DFT results

PBEsol run on Pb4Hg2Se2TeS3 (C2) finished: unit cell volume = 653.6 Å³, number of formula units Z = 2
r2SCAN+D3(BJ) run on tetragonal Ca2ClFAt2 (#115) finished: unit cell volume = 172.6 Å³, number of atoms in the cell = 6
r²SCAN run on triclinic Zn6SiGe2O12 (#1) finished: unit cell volume (42 atoms) = 545.2 Å³, volume per atom = 12.98 Å³
PET-OMAD-S (machine-learned potential) run on cubic Nb2TiMo (#216) finished: unit cell volume (Z = 4) = 263.2 Å³